Calculated properties

At the r2SCAN level, the O 1s core level of ordered Ge0.125Si0.875O2 (P3_121) (reference: IrO2, in space group 136) shows a binding energy relative to the valence band maximum of 529.38 eV, a shift in binding energy of -0.62 eV, an initial-state CLS of -3.90 eV and a screening correction to the initial-state core-level shift of 3.28 eV. According to r2SCAN, the Bi 4f core level of perovskite SrBiO3 (reference: bismuth, in space group 166) has a binding energy relative to the valence band maximum of 157.30 eV, a shift in binding energy of 0.30 eV, an initial-state CLS of -0.57 eV and a screening correction to the initial-state core-level shift of 0.88 eV. At the HSE06 level, the F 1s core level of La(CN2)F (Cmcm) shows a binding energy relative to the valence band maximum of 681.54 eV. According to r2SCAN, the Hg 4f core level of wurtzite-stannite Cu2HgSiS4 (reference: mercury, in space group 166) has a binding energy relative to the valence band maximum of 100.22 eV, a shift in binding energy of 0.32 eV, an initial-state CLS of -0.23 eV and a screening correction to the initial-state core-level shift of 0.55 eV.